NaNiPO₄·H₂O [Pmn2₁, orthorhombic] by r²SCAN+U+rVV10 -> magnetic moment per formula unit 0.00 μB
AsCa₄OSb [I4mm, tetragonal] by DFT-r2SCAN -> magnetic moment per formula unit 0.00 μB
AlAs₄Mn₃Mo [Cm, monoclinic] by r²SCAN+rVV10 (remark: the magnetic order is undecided) -> magnetic moment per formula unit 10.11 μB
KH2AsO4 [Fdd2] by DFT-r2SCAN -> magnetic moment per formula unit 0.00 μB
orthorhombic perovskite CaHfS₃ by r²SCANh -> magnetic moment per formula unit 0.00 μB
FeI2 [P-3m1] by DFT (LDA) (remark: other calculations of this phase find no net moment) -> magnetic moment per formula unit 4.00 μB
Ga₂Mo₃O₁₂ [Ia3̄d, cubic] by r²SCAN+U -> magnetic moment per formula unit 0.00 μB
NaZnInS3 [R3m] by DFT-r2SCAN -> magnetic moment per formula unit 0.00 μB
F₆IrZn [R3̄, rhombohedral] by DFT-r2SCAN -> magnetic moment per formula unit 1.00 μB
O₁₀ScSr₂TlV₂ [P1̄, triclinic] by B3LYP -> magnetic moment per formula unit 0.00 μB
B₂Li₂Mn₂O₇ [P2₁/m, monoclinic] by PBE+U (remark: another spin order may be lower) -> magnetic moment per formula unit 8.00 μB
Bi₅Fe₆Mn₈Si₄ [Cmmm, orthorhombic] by DFT-r2SCAN -> magnetic moment per formula unit 40.37 μB
Fe2CuNi [P4/mmm] by DFT-PBEsol -> magnetic moment per formula unit 6.00 μB
pyrite-type NiSe2 [Pa-3] by RPBE (remark: in its own antiferromagnetic order) -> magnetic moment per formula unit 0.00 μB
CaFeO₄Sr₂ [Pmmm, orthorhombic] by DFT-r2SCAN (remark: another spin order may be lower) -> magnetic moment per formula unit 3.95 μB
GaIS [Pca2₁, orthorhombic] by r²SCAN+rVV10 -> magnetic moment per formula unit 0.00 μB
O₅Ti₂V [C2/c, monoclinic] by DFT-HSE06 -> magnetic moment per formula unit 0.00 μB
CoMnNi₂ [F4̄3m, cubic] by DFT-PBEsol (remark: another spin order may be lower) -> magnetic moment per formula unit 5.54 μB
HfNSc [P3m1, trigonal] by DFT-r2SCAN -> magnetic moment per formula unit 0.3 μB
GeRhZn [Pnma, orthorhombic] by DFT-r2SCAN -> magnetic moment per formula unit 0.00 μB
Bi₂CuO₄ [I4/mmm, tetragonal] by DFT-HSE06 -> magnetic moment per formula unit 0.00 μB
Co₃Cu₃Sn₂ [Pmm2, orthorhombic] by DFT-PBEsol (remark: another spin order may be lower) -> magnetic moment per formula unit 2.41 μB
K₂Ni₂O₉Se₃ [R3m, rhombohedral] by DFT-r2SCAN -> magnetic moment per formula unit 0.00 μB
CaCu₃Se₃ [R3̄, rhombohedral] by DFT-r2SCAN -> magnetic moment per formula unit 0.00 μB